Calculated properties

YCoIn5 in P4/mmm | r2SCAN | unit cell volume (Z = 1): 154.0 Å³
InPb2ReO6 in Fm-3m | SevenNet-l3i5 (machine-learned potential) | volume of the conventional unit cell (Z = 4): 558.7 Å³
La(OH)2F in P21/m | r2SCAN | unit cell volume: 137.6 Å³ | number of atoms in the cell: 12
Ba3Ag2P4 in C2/m | HISS | conventional cell volume (18 atoms): 450.6 Å³ | volume per atom: 25.03 Å³
Mg3TeSeS in P21 | r2SCAN+rVV10 | conventional cell volume: 323.2 Å³ | number of atoms in the cell: 12
KNa3Cu2P2 in Pm | r2SCAN | volume of the unit cell: 169.6 Å³ | number of atoms in the cell: 8
Mg2ZnN2 in I4/mmm | TM | conventional cell volume (Z = 2): 117.7 Å³
InBSbAs in R3m | vdW-DF-C09 | volume of the unit cell (hexagonal axes): 256.2 Å³ | number of formula units Z: 3